First-principles data

## Ag8Ge in #139
DFT-PBEsol results
unit cell volume (Z = 2): 300.1 Å³

## RbCd(CO3)F in P-6c2
DFT (r2SCAN) results
cell volume V (Z = 2): 214.2 Å³
volume per atom: 15.30 Å³

## HfSnO4 in #123
PET-OMat-S+D3(BJ) (machine-learned potential) results
volume of the unit cell (Z = 1): 65.83 Å³
volume per atom: 10.97 Å³

## Al4AsPSb2 in #8
MACE-MPA-0 (machine-learned potential) results
volume of the unit cell: 407.6 Å³
number of formula units Z: 2

## Heusler TiRu2Al in #225
DFT-PBEsol results
cell volume V (16 atoms): 218.6 Å³

## Sr2MgCu2 in #71
DFT (r2SCAN) results
volume of the unit cell (10 atoms): 265.2 Å³
volume per atom: 26.52 Å³

## SrLi2O2 in #141
MACE-MPA-0 (machine-learned potential) results
volume of the unit cell: 282.1 Å³
number of formula units Z: 4

## Mg13Cd4Al12 in #217
DFT (r2SCAN) results
unit cell volume: 1154 Å³
number of formula units Z: 2

## Nb5MoN6 in #162
PET-MAD-S 1.6 (machine-learned potential) results
unit cell volume (12 atoms): 128.7 Å³

## NaCu3S2 in #12
hybrid DFT (HSE06) results
unit cell volume (Z = 4): 429.6 Å³

## Ga2AsSb in #8
AM05 results
volume of the unit cell: 419.9 Å³
number of formula units Z: 4
volume per atom: 26.24 Å³

## Sr3Ca3CoCu2Al3 in #8
SevenNet-0 (machine-learned potential) results
volume of the conventional unit cell: 737.1 Å³
number of formula units Z: 2

## TiNb2Ge6 in #21
HSE03 results
unit cell volume (Z = 2): 286.0 Å³
volume per atom: 15.89 Å³

## ordered Al0.2Sc0.8N in #87
PET-OMat-S (machine-learned potential) results
unit cell volume: 220.0 Å³
number of atoms in the cell: 20

## Co2TaAl3 in #65
DFT (r2SCAN) results
conventional cell volume: 160.9 Å³
number of formula units Z: 2
volume per atom: 13.41 Å³

## TaVS5 in #10
PET-OMAD-S (machine-learned potential) results
unit-cell volume: 281.3 Å³
number of atoms in the cell: 14
volume per atom: 20.10 Å³

## NbAgIn2 in #123
hybrid DFT (HSE06) results
volume of the unit cell: 77.27 Å³
number of formula units Z: 1
volume per atom: 19.32 Å³

## Rb2Cu3AlS4 in #72
r2SCAN+rVV10 results
cell volume V: 806.4 Å³
number of atoms in the cell: 40
volume per atom: 20.16 Å³

## cobalt in #225
MACE-MPA-0 (machine-learned potential) results
unit cell volume: 43.61 Å³
number of atoms in the cell: 4

## CoNi15Cu4 in Cmme
DFT (r2SCAN) results
unit-cell volume (Z = 4): 856.8 Å³
volume per atom: 10.71 Å³

## Si2(CN2)N2 in #41
r2SCAN+rVV10 results
conventional cell volume (Z = 4): 366.5 Å³

## Sc2InGaO6 in R3
r2SCAN+rVV10 results
volume of the unit cell (hexagonal axes): 338.5 Å³
number of formula units Z: 3

## FeAlO3 in #155
MACE-MPA-0 (machine-learned potential) results
remark: not the ground state
volume of the conventional unit cell (hexagonal axes, 30 atoms): 290.7 Å³

## Sc2AlN3 in I4/mmm
PET-OMAD-S (machine-learned potential) results
volume of the unit cell (12 atoms): 123.9 Å³
volume per atom: 10.33 Å³

## Sc6Ni2Rh in #71
DFT (r2SCAN) results
unit-cell volume (36 atoms): 679.7 Å³
volume per atom: 18.88 Å³

## Sr2ZnO2Cl2 in #12
SevenNet-l3i5 (machine-learned potential) results
unit cell volume: 297.2 Å³
number of formula units Z: 2

## Pd5Te4 in P3
r2SCAN+rVV10 results
cell volume (Z = 8): 1629 Å³

## CsCr2ThO8 in #2
r2SCAN+U results
volume of the unit cell (24 atoms): 500.6 Å³

## MnGeO2 in #4
r2SCAN+U+rVV10 results
unit cell volume: 103.8 Å³
number of atoms in the cell: 8
volume per atom: 12.97 Å³

## Hf2CSe in P63/mmc
r2SCAN+rVV10 results
unit cell volume (Z = 2): 125.7 Å³

## γ-GaSe in R3m
vdW-DF-C09 results
volume of the conventional unit cell (hexagonal axes, 12 atoms): 292.7 Å³

## RbRh2TaO6 in #148
DFT (r2SCAN) results
cell volume V (hexagonal axes, Z = 3): 488.1 Å³